DFT results

Compound; Space group; System; Theory; Average distance between Ag and its 8 nearest neighbours [Å]
Ag1 Cu1 Rh2 Zr8; No. 47; 1 + 1 superlattice; r²SCAN; 2.909